The (10-1) face of Mo2S2Sb (P21/m, #11) was studied in DFT (r2SCAN) (remark: on (10−1), nearest to Mo and Sb), where its r²SCAN co-adsorption energy of adjacent CH4 fragments equals 1.46 eV.
The (110) surface of AgAlTe2 (I-42d) was studied in DFT (r2SCAN) (remark: on (110), C next to Al, H to Te), where its r²SCAN co-adsorption energy of adjacent CH4 fragments equals 0.63 eV.